{"compound": "CsRbSc6In6(NO2)2F40", "space_group": "P-1", "method": "r²SCAN", "theoretical band gap [eV]": 3.93}